Simulation summary

* NaSrGaF6 in P312, O_F, 16.7% O: r²SCAN total magnetic moment per cell 1 μB, highest spin magnetic moment among all atomic sites 0.840 μB
* CaAgP3O9 in P-1: HSE06 calculated band-gap energy 5.1 eV
* Al2Se3 in I41md: mBJ+SOC calculated band-gap energy 3.5 eV; vs expt.: Al2Se3 (α): band gap = 3.1 eV
* BiPt3O8 in P63mc: HSE06 calculated fundamental gap including spin–orbit effects 0.00 eV
* CaCo3V4O12 in P1: r2SCAN+U DOS effective mass md* of the conduction band 5.1 mₑ, Nc at 300 K 2.9e+20 cm⁻³, spacing of the two lowest conduction bands in the spin channel of the CBM 0.03 eV, hole eff. mass 6.5 mₑ, mh* (DOS) 8.8 mₑ, VB effective density of states at 300 K 6.6e+20 cm⁻³
* K5Pr4Si4O16F in I-4: r²SCAN wavenumber ν̃ of the most intense IR line 884 cm⁻¹, IIR of the strongest band 2535 km/mol, total infrared absorption intensity 18172 km/mol, maximum polar-mode LO frequency ωLO 988 cm⁻¹
* IrWSe4 in Cm: r2SCAN+rVV10 nearest-neighbour bond length d(W–Se) 2.41 Å, nearest-neighbour bond length d(Ir–Se) 2.48 Å
* PbSb2O6-type CaSb2O6 in P-31m, free carriers (electrons): HSE06 + SOC Seebeck coefficient α for a doping density of 1e+18/cm³ at 900 K -524 μV K⁻¹, Seebeck coefficient α for a doping density of 1e+19/cm³ at 900 K -328 μV K⁻¹, Seebeck coefficient α for a doping density of 1e+20/cm³ at 900 K -148 μV K⁻¹
* 4H-SiC in P63mc, Be on Si's site next to Mg on Si's site: r²SCAN (remark: Be_Si–Mg_Si(-4) may not be converged) complex binding energy ((Be_Si-Mg_Si)′′′′ formed from Be_Si′′ + Mg_Si′′, isolated defects minus complex) -1.83 eV
* Ag3In5 in Cm: PET-MAD-S 1.6 (machine-learned potential) cell volume per atom 22 Å³ per atom
* Ta4Zr2C3 in P3m1: r2SCAN+SOC cell volume per atom 15 Å³ per atom
* Sr3Ca4 in Immm: r²SCAN spin polarisation at the Fermi level -9 %
* SrIn6Sn2 in P-3m1: r²SCAN interband part of Im ε(ω) at a photon energy of 0.5 eV 147, interband part of Im ε(ω) at a photon energy of 0.75 eV 95, interband part of Im ε(ω) at a photon energy of 1 eV 72, interband part of Im ε(ω) at a photon energy of 1.25 eV 61, interband part of Im ε(ω) at a photon energy of 1.5 eV 52, interband part of Im ε(ω) at a photon energy of 2 eV 26
* CaZn12 in I4/mmm: r²SCAN reflectance at a wavelength of 450 nm 75 %, reflectance at a wavelength of 550 nm 74 %, reflectance at a wavelength of 633 nm 72 %, reflectance at a wavelength of 650 nm 72 %
* Hf2V2CN3 in Cmmm: PBEsol (remark: without LO-TO splitting) ω_max(Γ) 750 cm⁻¹
* YbNiGa2 in Cmcm: r²SCAN reflectance at a wavelength of 450 nm 47 %, reflectance at a wavelength of 550 nm 52 %, reflectance at a wavelength of 633 nm 54 %, reflectance at a wavelength of 650 nm 55 %
* Ba3Au2Ge2 in Immm: r²SCAN average Bader volume of Ba 29.6 Å3, average Bader volume of Au 38.6 Å3, average Bader volume of Ge 28.2 Å3
* RbMgHF2 in P4/mmm: r²SCAN average Bader volume of Rb 21.8 Å3, average Bader volume of Mg 5.1 Å3, average Bader volume of H 12.2 Å3, average Bader volume of F 14.3 Å3
* CuAl3O6 in R-3: HSE06 calculated band-gap energy 2.7 eV
* Zr2N2S in P63/mmc: r²SCAN ∂Eg/∂p 1.7 meV/GPa, calculated band-gap deformation potential dE_g/d ln V -0.28 eV, calculated volume deformation potential of the minimum direct band gap -0.82 eV, inverse volume compressibility 170 GPa
* Li2CaGeO4 in I-42m: G₀W₀@r2SCAN one-shot GW band gap 7.33 eV
* YMn3In9 in C2/m: r²SCAN (remark: doubtful) cell volume per atom 22 Å³ per atom
* BaMn(SeO4)2 in R-3: r2SCAN+U nearest-neighbour bond length d(Se–O) 1.65 Å, nearest-neighbour bond length d(Mn–O) 2.18 Å, nearest-neighbour bond length d(Ba–O) 2.97 Å
* Nb5Ni4P4 in P-1, Co_Ni, 1 in 8: SCAN+rVV10 (remark: doubtful: it includes the strain energy of another functional's geometry) energy of substitution 0.4 eV